Simulation summary

1. C2 Hf2 Zr1 (space group R3̄m, No. 166): PET-OMAD-S (machine-learned potential) cell volume (hexagonal axes, Z = 3) 223.2 Å³
2. AmCm₃(PO₄)₄ (space group Cm, No. 8): DFT-r2SCAN cell volume (48 atoms) 623.0 Å³
3. Al1 Ga1 Y2 (space group P4/mmm, No. 123): DFT (LDA) cell volume 86.20 Å³, number of formula units Z 1, volume per atom 21.55 Å³
4. Ca2 O8 V3 (space group C2/m, No. 12): r2SCAN+U cell volume 313.0 Å³, number of formula units Z 2
5. Ba2 Fe1 Ru1 S6 (space group Fm3̄m, No. 225): DFT-PBEsol cell volume (Z = 4) 816.3 Å³, volume per atom 20.41 Å³
6. Al2 O6 W1 (space group P4₂/mnm, No. 136): DFT-HSE06 cell volume (18 atoms) 172.4 Å³, volume per atom 9.580 Å³
7. InGaLu2O6 (space group C2/m): DFT-HSE06 cell volume 226.8 Å³, number of formula units Z 2
8. In2 Mg2 Pt1 (space group Pn3̄m, No. 224): DFT-PBE cell volume 247.7 Å³, number of formula units Z 2, volume per atom 24.77 Å³
9. Cl1 Li3 N1 Ni1 (space group Pmmm, No. 47): DFT-r2SCAN cell volume (6 atoms) 84.42 Å³, volume per atom 14.07 Å³
10. Ga2 Ge1 Mg1 N4 (space group I4̄2m, No. 121): PET-OMat-S (machine-learned potential) cell volume 190.4 Å³, number of atoms in the cell 16, volume per atom 11.90 Å³
11. Ca9 O2 Sn3 (space group P4/mmm, No. 123): r2SCAN+rVV10 cell volume (Z = 1) 343.7 Å³
12. B6 Cl1 K3 O10 (space group R3m, No. 160): B3LYP cell volume (hexagonal axes, Z = 3) 805.2 Å³, volume per atom 13.42 Å³
13. C11H7N (space group P21): SevenNet-l3i5+D3(BJ) (machine-learned potential) (remark: doubtful: it relaxed to a cell whose proportions differ from the given one's by over 8%) cell volume (Z = 2) 383.2 Å³
14. ordered Sn₀.₅Si₀.₅O₂ (space group F4̄3m, No. 216): MACE-MPA-0+D3(BJ) (machine-learned potential) cell volume (24 atoms) 546.8 Å³
15. Bi2 Sr1 Te4 (space group R3̄m, No. 166): r2SCAN+rVV10 cell volume (hexagonal axes) 751.2 Å³, number of atoms in the cell 21
16. Au1 I7 Pb2 (space group P1̄, No. 2): PET-OMAD-S (machine-learned potential) cell volume 379.9 Å³, number of formula units Z 1
17. CoPtCuAl5 (space group P4mm): MACE-MPA-0 (machine-learned potential) cell volume (Z = 1) 112.0 Å³, volume per atom 14.01 Å³
18. HfNbC2 (space group P-6m2): DFT-PBE cell volume 49.48 Å³, number of atoms in the cell 4
19. Li2PbS2Se (space group Cmc21): DFT-HSE06 cell volume (Z = 4) 580.7 Å³
20. BaCa2As2 (space group P-3m1): PET-OMat-S (machine-learned potential) cell volume (Z = 1) 167.5 Å³, volume per atom 33.51 Å³
21. Nb4 Ti3 V2 (space group P1̄, No. 2): DFT-r2SCAN cell volume (Z = 2) 305.3 Å³, volume per atom 16.96 Å³
22. Ba2 Ge2 Ti1 (space group Ibam, No. 72): DFT-r2SCAN cell volume 649.6 Å³, number of atoms in the cell 20
23. Al2 C4 Ta3 Ti3 (space group P3̄m1, No. 164): DFT-PBEsol cell volume 153.1 Å³, number of formula units Z 1, volume per atom 12.76 Å³
24. cubic antiperovskite Ca₃GeO: DFT-PBEsol cell volume 102.6 Å³, number of atoms in the cell 5